{"compound": "Cu1 Sn3", "space_group": "P4/mmm, no. 123", "method": "DFT (PBEsol)", "cell volume (Z = 1) [Å³]": 88.66, "volume per atom [Å³]": 22.17}